First-principles data

According to r²SCAN+rVV10, Y5GeTe4 (I4/m) has a ΔE_hull of 13 meV/atom, a cohesive energy (E_coh) of 5.12 eV atom⁻¹, a DOS at EF of 0.46 per eV per atom, a γ_bare of 10.8 mJ/(mol K²), a density of 6.03 g/cm3 and a SOC-corrected formation energy of -1.533 eV atom⁻¹.

At the r²SCAN level, NiRh6Ir (C2/m) shows a ΔE_hull of 20 meV/atom, a cohesive energy (E_coh) of 5.54 eV atom⁻¹, a DOS at EF of 1.16 per eV per atom, a γ_bare of 21.84 mJ/(mol K²), a density of 13.39 g/cm3 and a SOC-corrected formation energy of 0.003 eV atom⁻¹.

At the r²SCAN level, intermetallic Sr2IrPd3Ga4 (P-4m2) shows a ΔE_hull of 20 meV/atom, a cohesive energy (E_coh) of 4.16 eV atom⁻¹, a DOS at EF of 0.41 per eV per atom, a γ_bare of 9.7 mJ/(mol K²), a density of 8.18 g/cm3 and a SOC-corrected formation energy of -0.720 eV atom⁻¹.

According to r²SCAN, LaPd2 (Cmcm) has a ΔE_hull of 22 meV/atom, a cohesive energy (E_coh) of 4.88 eV atom⁻¹, a DOS at EF of 0.43 per eV per atom, a γ_bare of 3.03 mJ/(mol K²) and a density of 9.18 g/cm3.

According to r²SCAN, ScHfIrAu (P4mm) has a ΔE_hull of 117 meV/atom, a cohesive energy (E_coh) of 6.07 eV atom⁻¹, a DOS at EF of 0.73 per eV per atom, a γ_bare of 6.92 mJ/(mol K²), a density of 13.95 g/cm3 and a SOC-corrected formation energy of -0.851 eV atom⁻¹.

According to r²SCAN, Sc3In2Al (P4/mmm) has a ΔE_hull of 7 meV/atom, a cohesive energy (E_coh) of 3.93 eV atom⁻¹, a DOS at EF of 0.53 per eV per atom, a γ_bare of 7.50 mJ/(mol K²) and a density of 5.09 g/cm3.

According to r²SCAN, Zr4SiN2 (Cmcm) has a ΔE_hull of 67 meV/atom, a cohesive energy (E_coh) of 6.71 eV atom⁻¹, a DOS at EF of 0.42 per eV per atom, a γ_bare of 6.93 mJ/(mol K²) and a density of 6.50 g/cm3.

At the r²SCAN level, intermetallic Sc4Pd15In (P4/mmm) shows a ΔE_hull of 3 meV/atom, a cohesive energy (E_coh) of 4.79 eV atom⁻¹, a DOS at EF of 0.62 per eV per atom, a γ_bare of 29.2 mJ/(mol K²) and a density of 9.97 g/cm3.

According to r²SCAN, intermetallic Ca2Pd2AgIn5 (P4/mbm) has a ΔE_hull of 78 meV/atom, a cohesive energy (E_coh) of 3.24 eV atom⁻¹, a DOS at EF of 0.42 per eV per atom, a γ_bare of 10.0 mJ/(mol K²) and a density of 7.23 g/cm3.

At the r²SCAN level, VPd3Au12 (P4/mmm) shows a ΔE_hull of 28 meV/atom, a cohesive energy (E_coh) of 3.70 eV atom⁻¹, a DOS at EF of 0.48 per eV per atom, a γ_bare of 18.1 mJ/(mol K²), a density of 16.82 g/cm3 and a SOC-corrected formation energy of -0.087 eV atom⁻¹.

According to r²SCAN, intermetallic Cu14ZnGa (Amm2) has a ΔE_hull of 20 meV/atom, a cohesive energy (E_coh) of 3.70 eV atom⁻¹, a DOS at EF of 0.31 per eV per atom, a γ_bare of 11.7 mJ/(mol K²) and a density of 9.05 g/cm3.

At the r²SCAN level, Hf3N (P6322) shows a ΔE_hull of 0.0 meV/atom, a cohesive energy (E_coh) of 7.02 eV atom⁻¹, a DOS at EF of 0.24 per eV per atom, a γ_bare of 2.28 mJ/(mol K²), a density of 13.13 g/cm3 and a SOC-corrected formation energy of -1.052 eV atom⁻¹.

At the r²SCAN level, Ba2CaPtO6 (Fm-3m) shows a ΔE_hull of 0.0 meV/atom, a cohesive energy (E_coh) of 5.07 eV atom⁻¹, a DOS at EF of 0.31 per eV per atom, a γ_bare of 7.2 mJ/(mol K²), a density of 6.86 g/cm3 and a SOC-corrected formation energy of -2.203 eV atom⁻¹.

According to r²SCAN, ordered W0.25Mo0.75 (P4/mmm) has a ΔE_hull of 3 meV/atom, a cohesive energy (E_coh) of 6.22 eV atom⁻¹, a DOS at EF of 0.51 per eV per atom, a γ_bare of 1.19 mJ/(mol K²), a density of 12.47 g/cm3 and a SOC-corrected formation energy of 0.004 eV atom⁻¹.

According to r²SCAN, intermetallic Ti5MoAl2 (I4/mmm) has a ΔE_hull of 44 meV/atom, a cohesive energy (E_coh) of 4.81 eV atom⁻¹, a DOS at EF of 0.47 per eV per atom, a γ_bare of 8.96 mJ/(mol K²) and a density of 4.92 g/cm3.

According to r²SCAN+rVV10, CsHgPo (Immm) has a ΔE_hull of 0.0 meV/atom, a cohesive energy (E_coh) of 1.99 eV atom⁻¹, a DOS at EF of 0.018 per eV per atom, a γ_bare of 0.12 mJ/(mol K²), a density of 7.16 g/cm3 and a SOC-corrected formation energy of -0.658 eV atom⁻¹.

According to r²SCAN, Sc10Ge6C (P-31m) has a ΔE_hull of 0.0 meV/atom, a cohesive energy (E_coh) of 5.13 eV atom⁻¹, a DOS at EF of 0.52 per eV per atom, a γ_bare of 20.9 mJ/(mol K²) and a density of 4.60 g/cm3.

At the r²SCAN level, intermetallic Sc4MnGa3 (R-3m) shows a ΔE_hull of 78 meV/atom, a cohesive energy (E_coh) of 3.99 eV atom⁻¹, a DOS at EF of 0.70 per eV per atom, a γ_bare of 13.12 mJ/(mol K²) and a density of 4.88 g/cm3.

At the r²SCAN level, CePSe (C2/m) shows a ΔE_hull of 0.0 meV/atom, a cohesive energy (E_coh) of 5.00 eV atom⁻¹, a DOS at EF of 0.16 per eV per atom, a γ_bare of 1.11 mJ/(mol K²) and a density of 5.74 g/cm3.

At the r²SCAN level, lanthanum palladium platinum germanide (La2PdPt4Ge3) (P-4m2) shows a ΔE_hull of 53 meV/atom, a cohesive energy (E_coh) of 5.59 eV atom⁻¹, a DOS at EF of 0.57 per eV per atom, a γ_bare of 13.4 mJ/(mol K²), a density of 11.72 g/cm3 and a SOC-corrected formation energy of -0.933 eV atom⁻¹.

At the r²SCAN level, intermetallic V2MoCo9 (R3m) shows a ΔE_hull of 81 meV/atom, a cohesive energy (E_coh) of 4.77 eV atom⁻¹, a DOS at EF of 0.64 per eV per atom, a γ_bare of 18.0 mJ/(mol K²) and a density of 9.18 g/cm3.

At the r²SCAN level, intermetallic VMo4 (R-3m) shows a ΔE_hull of 1 meV/atom, a cohesive energy (E_coh) of 5.53 eV atom⁻¹, a DOS at EF of 0.49 per eV per atom, a γ_bare of 5.75 mJ/(mol K²) and a density of 9.54 g/cm3.

At the r²SCAN level, cobalt indium selenide (Co4InSe8) (F-43m) shows a ΔE_hull of 53 meV/atom, a cohesive energy (E_coh) of 3.55 eV atom⁻¹, a DOS at EF of 0.74 per eV per atom, a γ_bare of 22.8 mJ/(mol K²) and a density of 6.09 g/cm3.

According to r²SCAN, intermetallic Y2Zr3Ni4 (P21/c) has a ΔE_hull of 49 meV/atom, a cohesive energy (E_coh) of 5.22 eV atom⁻¹, a DOS at EF of 0.86 per eV per atom, a γ_bare of 18.36 mJ/(mol K²) and a density of 6.67 g/cm3.